Simulation summary

hexagonal sodium phosphide (P63/mmc) was studied in DFT (r2SCAN), where its shear modulus equals 17 GPa and its tensile modulus equals 42 GPa.